Calculated properties

Q: What does r²SCAN+rVV10 give for amorphous Ga83Zn9Sn8 oxide (remark: a learned potential made the glass)?
A: The dens. is 5.390 g/cm3, the Young's modulus E is 115.989 GPa, the mean cation coordination number is 4.724, the mean bond length is 1.919 angstrom and the formation energy is -1.945 eV per atom.